Simulation summary

Within DFT (PBE), LaLuF6 [P2/m] is found to have a unit cell volume (8 atoms) of 131.3 Å³.

GaAl3AsBi3 [P3m1] was studied in r2SCAN meta-GGA, where its unit cell volume equals 238.7 Å³ and its number of formula units Z equals 1.

Ta2NbN5 [Cmc21] was studied in MACE-MPA-0 (machine-learned potential), where its cell volume V equals 415.8 Å³ and its number of formula units Z equals 4.

Within r2SCAN meta-GGA, CeZrSb [I4/mmm] is found to have a cell volume (Z = 4) of 331.0 Å³.